DFT results

r2SCAN gives TiRhCuIn in F-43m a states at the Fermi level per eV per atom of its element (Ti 3d) of 1.73, a states at the Fermi level per eV per atom of its element (Rh 4d) of 0.48, a states at the Fermi level per eV per atom of its element (Cu 3d) of 0.28, a states at the Fermi level per eV per atom of its element (In 5s) of 0.030 and a states at the Fermi level per eV per atom of its element (In 5p) of 0.43. r2SCAN gives MgSc2Ge2 in P4/mbm (sheared by +1.5% between the [001] and [110] axes) a density of states within about 0.2 eV of the Fermi level of 0.282 states/eV per atom, an energy relative to the unstrained cell of 1.082 meV/atom and a shear stress of 1.201 GPa. r2SCAN predicts that BaSnO3 in Pnma has an energy above hull of 174 meV/atom, a cohesive energy of 5.05 eV/atom, a density of 5.52 g/cm³ and a formation energy with spin-orbit coupling of -2.285 eV/atom. When BaSnO3 (Pm-3m) is measured, the density is 7.23 g/cm³ (calculated from lattice parameter). optB88-vdW predicts that 1T-TiSe2 in P-3m1 has a barrier to sliding of 3.36 meV/Å² and a barrier to sliding, at the harder gap if there are two of 3.36 meV/Å². r2SCAN+rVV10 gives substitutional Cl on the S site (ClS) (next to 2 Hf and 1 Zr) in a sheet of HfZrTiS6 (x_Cl = 5.56%) a work function of 5.5 eV. r2SCAN+rVV10 gives K2S5 in P212121 a hole mass (along a) of 2.5 m_e and a hole mass (along b) of 3.0 m_e. r2SCAN gives TiMoMn4 in F-43m (+1.6% biaxial strain in (001), no Poisson relaxation) a mean distance to the nearest neighbour of 2.484 Å, a shortest distance from Mo to its first shell of neighbours of 2.771 Å and a longest distance from Mo to its first shell of neighbours of 2.911 Å. r2SCAN gives Y4CSe3 in I4/mmm a states at the Fermi level of 0.34 per eV per atom. r2SCAN+rVV10 predicts that InCl in Cmcm has a gap slope with pressure of -285 meV/GPa, a calculated gap slope with log volume of 5.78 eV, a calculated least direct gap slope with log volume of 5.04 eV and a hydrostatic bulk modulus of 20.3 GPa. r2SCAN+U shifted to the HSE06 gap predicts that SrCo4O8 in C2/m has a calculated onset above band gap of 0.02 eV, an onset of direct absorption at 10 per μm of 2.89 eV, a direct absorption at 589 nm of 0.00 per μm and an efficiency of an ideal solar cell 0.5 μm thick by direct absorption of 12.4 %. r2SCAN+rVV10 gives C16H14K2N6O5 in C2 a bulk modulus of 16 GPa. mBEEF predicts that a RbAuBr4(0 0 1) slab in P21/c (4.4 Å thin film) has a calculated band gap of 2.0 eV. r2SCAN+rVV10 gives CuAsTeSe in P21/m a formation energy of -0.1 eV per atom. HSE06 predicts that Tl2RuCl2F4 in P-1 has a calculated least direct gap of 1.79 eV. r2SCAN with HSE06 band edges predicts that substitutional Mo on the vanadium site (Mo_V) in CaV2O6 in C2/m has a zero phonon line (hole capture at charge 0) of 3.32 eV, a relaxation energy (hole capture at charge 0) of 0.48 eV, a mean phonon energy (hole capture at charge 0) of 92 meV, a lower bound on the Huang Rhys factor (hole capture at charge 0) of 5.2, a classical barrier to nonradiative capture (hole capture at charge 0) of 4.22 eV and an emission peak if radiative (hole capture at charge 0) of 2.84 eV. r2SCAN with spin–orbit coupling predicts that mobile electrons in NdPdAs in P63/mmc (remark: The undoped crystal's own electrons and holes change the coefficient by 10 μV/K or more up to 10²¹ per cm³ at 300 K, up to 10²¹ at 600 K and up to 10²¹ at 900 K, and the second set's often at heavier doping and lower temperature too. Those values hang on the overlap, and on giving electrons and holes the same relaxation time. r2SCAN can close a real gap. In the DFT code and without spin-orbit coupling, HSE06 gives these bands no gap) has a highest power factor over relaxation time (300 K) of 2.9 ×10¹⁰ W/(m K² s), a highest power factor over relaxation time (600 K) of 10 ×10¹⁰ W/(m K² s) and a highest power factor over relaxation time (900 K) of 15 ×10¹⁰ W/(m K² s). HSE06 with spin–orbit coupling predicts that holes in CaZn2F6 in P-31m has a highest power factor over relaxation time (300 K) of 19 ×10¹⁰ W/(m K² s), a highest power factor over relaxation time (600 K) of 23 ×10¹⁰ W/(m K² s) and a highest power factor over relaxation time (900 K) of 21 ×10¹⁰ W/(m K² s). r2SCAN+rVV10 predicts that PbInNpBr6 in P-31c has an electron density of states mass of 17 m_e, an effective density of conduction states at 300 K of 1.8e+21 per cm³, a distance to the next conduction band of its spin of 0.09 eV, a hole mass of 26 m_e, a hole density of states mass of 8.4 m_e and an effective density of valence states at 300 K of 6.1e+20 per cm³. r2SCAN+rVV10 gives MgCdInCl5 in C2/c an energy above hull of 68 meV/atom, a cohesive energy of 3.11 eV/atom and a density of 3.36 g/cm³. HSE06 predicts that Ca2InTaO6 in P21/c has a calculated band gap of 5.7 eV. a learned potential predicts that amorphous Si45Ta33Al22 oxide has a density of 3.914 g/cm³, a number density of 64.799 atoms/nm³ and a mean coordination of the cations of 4.395. r2SCAN gives a statistically disordered mixed crystal of Mn3Ni0.75Cu0.25N in Pm-3m a mean nearest neighbour distances (Mn–Ni) of 2.75 Å and a mean nearest neighbour distances (Mn–Cu) of 2.78 Å. r2SCAN gives Y2Ag2Zn3 in C2/m a states at the Fermi level per eV per atom of its element (Y 4d) of 1.04, a states at the Fermi level per eV per atom of its element (Ag 4d) of 0.045 and a states at the Fermi level per eV per atom of its element (Zn 3d) of 0.008. r2SCAN+rVV10 predicts that ordered Cs0.5Na0.5HgBr3 in R-3 has an energy above hull of 49 meV/atom, a cohesive energy of 2.30 eV/atom, a density of 4.56 g/cm³ and a formation energy with spin-orbit coupling of -1.062 eV/atom.